At the r2SCAN+D3 level, SbSeI (Pnma) (remark: the highest polar mode's) shows a TO phonon frequency at Γ of 220 1/cm.
Measurements on CuBr (F-43m) find a zone-centre TO phonon of 121 cm⁻¹ (zinc blende, 190 K, Raman). According to HSEsol, γ-CuBr has a TO phonon frequency at Γ of 143 1/cm.